Calculated properties

cubic CoIr3 (Pm-3m, #221) | OFR2 | volume of the unit cell (Z = 1): 52.88 Å³
ScWN3 (P21/m) | PET-OMAD-S (machine-learned potential) | volume of the unit cell (Z = 2): 133.8 Å³